{"compound": "GaAl3P4", "space_group": "P-43m", "system": "bands: r2scan, direction: fastest, kelvin: 300, field: 100, length: 50", "method": "Monte Carlo on r2SCAN's valleys", "electron mobility along the field by Monte Carlo [cm²/(V s)]": 260}